{"formula": "layered perovskite NaO₄TiY", "sg": "Pbcm", "case": "mobile holes (h⁺)", "xc": "HSE06 with spin–orbit coupling", "Seebeck coefficient at 600 K and a carrier concentration of 1e+18 cm⁻³ [μV/K]": 669, "Seebeck coefficient at 600 K and a carrier concentration of 1e+19 cm⁻³ [μV/K]": 471, "Seebeck coefficient at 600 K and a carrier concentration of 1e+20 cm⁻³ [μV/K]": 279, "Seebeck coefficient at 600 K and a carrier concentration of 1e+21 cm⁻³ [μV/K]": 140}
{"formula": "AuNbO₈P₂", "sg": "C2/m", "xc": "r²SCAN with spin–orbit coupling", "remark": "The undoped crystal's own electrons and holes change the coefficient by 10 μV/K or more up to 10¹⁹ per cm³ at 900 K, and the second set's often at heavier doping and lower temperature too. Those values hang on the gap, and on giving electrons and holes the same relaxation time. r2SCAN usually makes a gap too narrow. HSE06 gives these bands a gap of 2.25 eV; The holes are so heavy that they may hop rather than move in bands, which the calculation assumes", "Seebeck coefficient at zero doping and T = 900 K [μV/K]": -782}
{"formula": "Te4O9", "sg": "R-3", "xc": "r²SCAN+D4", "area-normalized exfoliation energy [meV Å⁻²]": 28.8, "exfoliation energy without dispersion correction [meV Å⁻²]": 14.7}
{"formula": "BaMgO₆PdPt", "sg": "P-31m", "case": "temperature: 300", "xc": "Boltzmann equation in the hybrid HSE06", "orientationally averaged κph at T = 300 K from the BTE with HSE06 force constants [W/m-K]": 11.30, "smallest principal value of the lattice thermal conductivity tensor at 300 K (HSE06) [W/m-K]": 2.56, "lattice thermal conductivity anisotropy κ_max/κ_min at 300 K (HSE06)": 6.1, "mean relative phonon linewidth at 300 K (HSE06) [%]": 0.9, "relative weight of the Wigner coherence term in κ_lat at 300 K (BTE with the HSE06 hybrid functional) [%]": 2.42}
{"formula": "PdGeTeO6", "sg": "P-31c", "xc": "DFT (r2SCAN)", "magnetization M [μB per atom]": 0.00}
{"formula": "LiAl(CO₃)₂·10H₂O", "sg": "P-1", "xc": "r²SCAN+rVV10", "formation energy from the elements [eV per atom]": -1.32}
{"formula": "Cu₃Ga₂Pt₃", "sg": "Pmmm", "xc": "PET-OMat-S (machine-learned potential)", "cell volume per atom [Å³/atom]": 14.0}
{"formula": "monoclinic wolframite-type CuO₄W(010) slab", "case": "11.0 Å slab", "xc": "HSEsol", "remark": "not the ground state", "surface ionisation energy [eV]": 9.17}
{"formula": "AgAu₄Ca", "sg": "F-43m", "xc": "DFT (r2SCAN)", "ħω_p [eV]": 5.01, "root-mean-square Fermi velocity [×10⁵ m/s]": 8.42, "ρλ [×10⁻¹⁶ Ω m²]": 17.5}
{"formula": "Ge₃La₂Pt₄Sn", "sg": "P-4m2", "xc": "DFT (r2SCAN)", "imaginary part of the interband dielectric function at 3 eV": 8.4, "imaginary part of the interband dielectric function at 5 eV": 9.0}
{"formula": "MgO₆Ti₂Zn", "sg": "C2/c", "xc": "r²SCAN shifted to the HSE06 gap", "lowest photon energy with direct absorption coefficient α_dir ≥ 1 μm⁻¹ [eV]": 5.22, "calculated optical absorption onset relative to Eg [eV]": 0.15, "lowest photon energy with direct absorption coefficient α_dir ≥ 10 μm⁻¹ [eV]": 5.56, "α_dir(589 nm) [per μm]": 0.00, "theoretical maximum power conversion efficiency of a 0.5 μm thick solar cell from direct absorption [%]": 0.0}
{"formula": "Hg₂Sb₄Sr₃", "sg": "C2/m", "xc": "r²SCAN+rVV10", "colour parameter L*": 74, "a* (CIELAB colour)": 0.00, "b*": 0.00, "C*ab": 0.00}
{"formula": "BaCaFeF7", "sg": "P2/c", "case": "(111) surface, ending in F over 3 F, from the bulk band edges", "xc": "r²SCAN+U", "surface electron affinity [eV]": 4.39}
{"formula": "LaZrAu2Ge2", "sg": "P-3m1", "xc": "SevenNet-0 (machine-learned potential)", "modulus of rigidity (Hill average) [GPa]": 15.93, "polycrystalline Young's modulus (Hill) [GPa]": 45.34, "C11 [GPa]": 140.5, "C12 [GPa]": 114.5, "C13 [GPa]": 80.16, "C33 [GPa]": 97.43}
{"formula": "GeIr₃", "sg": "I4/mcm", "xc": "r²SCAN, with independent particles", "optical constant k of the film at 193 nm": 2.07, "film RI at 193 nm": 1.69, "thickness for OD 3 at 193 nm [nm]": 52}
{"formula": "AgTi2(PO4)3", "sg": "R-3c", "xc": "hybrid DFT (HSE06)", "calculated bandgap energy [eV]": 3.72}